Simulation summary

crystal; space group; method; result
tetragonal KRb3Sr4As4; #107; r2SCAN+SOC; "volume of the conventional unit cell 942.7 Å³; number of formula units Z 2"
In4AsP3; Amm2; r2SCAN; "cell volume 422.4 Å³; number of formula units Z 2; volume per atom 26.40 Å³"